Q: What does r²SCAN+U give for Ba2NiRuO6 [Fm-3m]?
A: The largest atomic moment is 1.73 μB, the magnetisation is 0.36 T, the size of the spin polarisation at Fermi level is 100 % and the lead of parallel spins over the best other order is 17 meV per magnetic atom.

Task: estimate the r²SCAN+U result for potassium nickel fluoride (K2Ni2F9) [No. 1] (remark: the magnetic order is undecided).
Answer: largest atomic moment 0.88 μB, magnetisation 0.06 T and lead of parallel spins over the best other order 1 meV per magnetic atom